| Formula | Symmetry | Case | Method | Remark | Result |
|---|---|---|---|---|---|
| trigonal ZnY6Ge2S14 | P3 | - | r2SCAN meta-GGA | - | atomic volume 21.2 Å3/atom |
| hexagonal Al2Pd4ZrLa | P-6m2 | - | r2SCAN meta-GGA | - | DOS(EF) 0.71 per eV per atom |
| orthorhombic PbSr2O4 | Pbam | holes | r2SCAN + spin-orbit coupling | - | S (600 K, doping 1e+18 cm⁻³) 796 μV/K; S (600 K, doping 1e+19 cm⁻³) 598 μV/K; S (600 K, doping 1e+20 cm⁻³) 400 μV/K; S (600 K, doping 1e+21 cm⁻³) 212 μV/K |
| orthorhombic TiLiNO | Pmmn | - | DD-PBE0 | - | calculated band gap Eg 1.86 eV |
| monoclinic Ca2N2At | C2/c | - | r2SCAN meta-GGA | - | distance to the convex hull 29 meV per atom; calculated density 4.98 g/cc; DFT+SOC formation energy -0.948 eV/atom |
| rhombohedral Cd3CaBr8 | R-3m | - | r2SCAN+rVV10 | - | energy separation between the two highest valence bands 0.00 eV |
| tetragonal perovskite RuSrO3 | I4/mcm | under biaxial strain of +1% in the (110) plane, other dimensions fixed | PET-OMat-S (machine-learned potential) | without LO-TO splitting | ω_max(Γ) 601 cm-1 |
| InAlPSb | P21/m | -2% biaxial strain in the (001) plane | DFT (PBEsol) | doubtful | strain energy 6.583 meV per atom |
| F-43m BP(100) on Fm-3m PbTe(100) | - | - | r2SCAN+rVV10 | - | minimum distance across the interface d_min 2.18 Å; interfacial dipole energy 0.53 eV |
| monoclinic Ta2Pr5O12 | C2/m | - | HSE06 hybrid DFT | 4f levels left out | calculated band gap Eg 1.66 eV |
| V3OF5 | C2/m | at 600 K | r2SCAN+U | - | size of cubic forces relative to harmonic forces in per cent for classical thermal motion 27; percentage contribution of four-phonon processes to the scattering of heat-carrying phonons 16; percentage of κ_lat carried by phonon coherences 18 |
| amorphous Al0.5Y0.5O1.09N0.27–4H-SiC interface | - | - | r2SCAN with hybrid band edges | a learned potential made the glass | valence band offset (barrier for holes from the semiconductor into the insulator) 1.253 eV |